Crystal  Space group  Method  Remark  Total spin moment [μB/formula unit]
SbTe2  P-3m1  optB86b-vdW  -  0.00
SiS₂  #14  r²SCAN+rVV10  -  0.00
Y₃SbO₇  #14  r²SCAN+rVV10  -  0.00
Mn₂CoAl  #99  r2SCAN  -  1.63
Ca₄Ru₆O₁₉  #197  r2SCAN  -  0.00
Rb₂CuFeCl₆  #225  r²SCAN+rVV10  -  0.00
WB₆  #166  r2SCAN  -  0.00
BaFe₂PbO₆  #123  PBE  -  7.44
Fe7Sb10O18Br8  P-1  r²SCAN+U+rVV10  -  12.00
LiLuTe2  P-3m1  r2SCAN  -  0.00
A15 Nb₃Al  #223  PBE  -  0.00
Sr₅CaSi₂O₁₀  #103  HSE06  -  0.00
SrPbCu₄O₄  #14  r²SCANh  -  0.00
Hf₄RhCu₃  #47  r2SCAN  -  0.00
MnFe₂Ge₃  #65  BEEF-vdW  other calculations of this phase find no net moment  4.89
BiCrGeO₅  #14  r²SCAN+U+rVV10  the magnetic order is undecided  3.00
ErAlN₂  #166  r2SCAN  4f moments left out  0.00
HfFe3B2  P6/mmm  r2SCAN  the magnetic order is undecided  4.28
Rb₅Bi₂Sb₂  #12  r²SCAN+rVV10  -  0.00
Ru₂Ag₃As₅  #6  r²SCAN+rVV10  -  0.00
Ga₂Al₃P₃Se₃  #26  r²SCANh  -  0.00
NaCl-type YbP  -  r²SCAN+D3  in its own antiferromagnetic order  0.00
BiScO4  Cmmm  r2SCAN  -  0.00
TaIrCo₄  #216  mBEEF  -  6.90